{"compound": "Lu₆Co₂Ga", "space_group": "Immm", "method": "DFT (r2SCAN)", "net magnetization [Bohr magnetons per atom]": 0.0}
{"compound": "Zr₃Co₂In₇", "space_group": "Cmmm", "method": "DFT (r2SCAN)", "net magnetization [Bohr magnetons per atom]": 0.0}
{"compound": "MnNi₄Pd", "space_group": "F-43m", "method": "DFT (r2SCAN)", "net magnetization [Bohr magnetons per atom]": 1.1}
{"compound": "Rb₃LaNp₂Te₆", "space_group": "C2/m", "method": "r2SCAN+rVV10", "net magnetization [Bohr magnetons per atom]": 0.7}
{"compound": "MgRu15C64O64", "space_group": "C2/m", "method": "r2SCAN+rVV10", "net magnetization [Bohr magnetons per atom]": 0.0}
{"compound": "Ti₃PdPt₂ZnIn₂", "space_group": "Amm2", "method": "DFT (r2SCAN)", "net magnetization [Bohr magnetons per atom]": 0.0}
{"compound": "Cu(NO3)2", "space_group": "P-1", "method": "r2SCAN+rVV10", "net magnetization [Bohr magnetons per atom]": 0.1}
{"compound": "Li₂BiIrO₆", "space_group": "R3", "method": "DFT (r2SCAN)", "net magnetization [Bohr magnetons per atom]": 0.2}
{"compound": "PbY₂ZrO₆", "space_group": "C2", "method": "DFT (r2SCAN)", "net magnetization [Bohr magnetons per atom]": 0.0}
{"compound": "Sc₂MnSi₂", "space_group": "P4/mbm", "method": "DFT (r2SCAN)", "net magnetization [Bohr magnetons per atom]": 0.0}
{"compound": "La₃Co₃Bi", "space_group": "P2₁/m", "method": "DFT (r2SCAN)", "net magnetization [Bohr magnetons per atom]": 0.0}
{"compound": "Pr₂ZnGe₄", "space_group": "Pnma", "method": "DFT (PBEsol)", "remark": "4f moments left out", "net magnetization [Bohr magnetons per atom]": 0.0}
{"compound": "CaCo₄Sn₁₂", "space_group": "Im-3", "method": "DFT (r2SCAN)", "net magnetization [Bohr magnetons per atom]": 0.0}
{"compound": "RbZrP₂Se₇", "space_group": "C2", "method": "r2SCAN+rVV10", "net magnetization [Bohr magnetons per atom]": 0.0}
{"compound": "Na₅CuSb₂", "space_group": "R-3m", "method": "DFT (r2SCAN)", "net magnetization [Bohr magnetons per atom]": 0.0}
{"compound": "MoMn₃Se₄", "space_group": "P-43m", "method": "SOGGA", "remark": "doubtful", "net magnetization [Bohr magnetons per atom]": 1.1}
{"compound": "RhCo2Cu2Al", "space_group": "Imm2", "method": "vdW-DF", "net magnetization [Bohr magnetons per atom]": 0.5}
{"compound": "Cu5O4F", "space_group": "P-1", "method": "hybrid DFT (HSE06)", "net magnetization [Bohr magnetons per atom]": 0.0}
{"compound": "SrIrSiO₆", "space_group": "P312", "method": "DFT (r2SCAN)", "net magnetization [Bohr magnetons per atom]": 0.0}
{"compound": "VSn2PtSe8", "space_group": "P3m1", "system": "+1.6% uniaxial strain along [0001], other dimensions held", "method": "HSEsol", "net magnetization [Bohr magnetons per atom]": 0.1}
{"compound": "Mn₂MoO₆", "space_group": "Pbcn", "method": "DFT (r2SCAN)", "net magnetization [Bohr magnetons per atom]": 0.9}
{"compound": "Sr₁₂MgCo₅Si₁₂O₄₂", "space_group": "P1", "method": "r2SCAN+U", "remark": "the magnetic order is undecided", "net magnetization [Bohr magnetons per atom]": 0.0}
{"compound": "C₆H₁₂ClCuNO₅", "space_group": "Cc", "method": "r2SCAN+rVV10", "net magnetization [Bohr magnetons per atom]": 0.0}
{"compound": "Sr2MnO3I", "space_group": "P4/nmm", "method": "r2SCAN+rVV10", "remark": "the magnetic order is undecided", "net magnetization [Bohr magnetons per atom]": 0.6}
{"compound": "NiTiTe₄", "space_group": "P2₁/m", "method": "r2SCAN+rVV10", "remark": "the magnetic order is undecided", "net magnetization [Bohr magnetons per atom]": 0.1}
{"compound": "RbMnGeO₄", "space_group": "Pna2₁", "method": "DFT (r2SCAN)", "net magnetization [Bohr magnetons per atom]": 0.0}
{"compound": "VO₂F", "space_group": "Cmc2₁", "method": "r2SCAN+U", "net magnetization [Bohr magnetons per atom]": 0.0}
{"compound": "NaEuP₂O₇", "space_group": "P2₁/c", "method": "DFT (r2SCAN)", "net magnetization [Bohr magnetons per atom]": 0.0}
{"compound": "Ce3PuO4Cl4", "space_group": "P4mm", "method": "r2SCAN+U", "net magnetization [Bohr magnetons per atom]": 0.7}
{"compound": "FeRh₄ZnIn₂", "space_group": "P4/mmm", "method": "hybrid DFT (HSE06)", "net magnetization [Bohr magnetons per atom]": 0.6}
{"compound": "MnNpCl₅", "space_group": "C2/c", "method": "r2SCAN+U+rVV10", "net magnetization [Bohr magnetons per atom]": 0.1}
{"compound": "orthorhombic SiS₂", "space_group": "Ibam", "method": "r2SCAN+rVV10", "net magnetization [Bohr magnetons per atom]": 0.0}